First-principles data

DFT-r2SCAN gives tetragonal Pt8Ge (I4/mmm) a modulus of rigidity (G) of 47.7 GPa, a Young's modulus of 135 GPa, a Poisson's ratio (μ) of 0.41, a crystallographic density D_x of 19.8 g/cm^3, a B of 255 GPa and a universal anisotropy factor A_U of 1.1. DFT-r2SCAN predicts that tetragonal YNb2Co2 (I4/mmm) has a modulus of rigidity (G) of 54.2 GPa, a Young's modulus of 144 GPa, a Poisson's ratio (μ) of 0.33, a crystallographic density D_x of 7.33 g/cm^3, a B of 136 GPa and a universal anisotropy factor A_U of 0.28. DFT-r2SCAN gives Zr2Pd3P3 (Pnma) a modulus of rigidity (G) of 53 GPa and a Young's modulus of 143 GPa. DFT-r2SCAN gives monoclinic Ca4SiN4 (P21/c) a modulus of rigidity (G) of 49.5 GPa, a Young's modulus of 126 GPa, a Poisson's ratio (μ) of 0.27, a crystallographic density D_x of 3.04 g/cm^3, a B of 90.6 GPa and a universal anisotropy factor A_U of 1.3. r²SCAN+U predicts that Cu2InCrO4 (P-3m1) has a modulus of rigidity (G) of 50.0 GPa, a Young's modulus of 135 GPa, a Poisson's ratio (μ) of 0.35, a crystallographic density D_x of 6.04 g/cm^3, a B of 146 GPa and a universal anisotropy factor A_U of 2.5. DFT-r2SCAN gives Lu2ZrO5 (P-1) a modulus of rigidity (G) of 80 GPa and a Young's modulus of 207 GPa. DFT-r2SCAN gives orthorhombic YCoS3 (Pnma) a modulus of rigidity (G) of 54.1 GPa, a Young's modulus of 138 GPa, a Poisson's ratio (μ) of 0.27, a crystallographic density D_x of 4.77 g/cm^3, a B of 96.1 GPa and a universal anisotropy factor A_U of 1.7. DFT-r2SCAN gives La2Pd4Zn3 (Cmce) a modulus of rigidity (G) of 30.0 GPa, a Young's modulus of 81.8 GPa, a Poisson's ratio (μ) of 0.36, a crystallographic density D_x of 8.78 g/cm^3, a B of 98.9 GPa and a universal anisotropy factor A_U of 0.50. DFT-r2SCAN gives orthorhombic Nb3MoCo2 (Fmm2) a modulus of rigidity (G) of 79.5 GPa, a Young's modulus of 213 GPa, a Poisson's ratio (μ) of 0.34, a crystallographic density D_x of 9.10 g/cm^3, a B of 226 GPa and a universal anisotropy factor A_U of 0.29. DFT-r2SCAN gives orthorhombic Ca2PdF6 (Cmce) a modulus of rigidity (G) of 37.8 GPa, a Young's modulus of 98.9 GPa, a Poisson's ratio (μ) of 0.31, a crystallographic density D_x of 4.12 g/cm^3, a B of 84.7 GPa and a universal anisotropy factor A_U of 0.11. DFT-r2SCAN predicts that trigonal ZnAl2 (P-3m1) has a modulus of rigidity (G) of 30.0 GPa, a Young's modulus of 81.0 GPa, a Poisson's ratio (μ) of 0.35, a crystallographic density D_x of 4.26 g/cm^3, a B of 90.8 GPa and a universal anisotropy factor A_U of 0.00. DFT-r2SCAN predicts that D019 CrCo3 (P63/mmc) has a modulus of rigidity (G) of 118 GPa, a Young's modulus of 287 GPa, a Poisson's ratio (μ) of 0.22, a crystallographic density D_x of 8.57 g/cm^3, a B of 168 GPa and a universal anisotropy factor A_U of 0.13.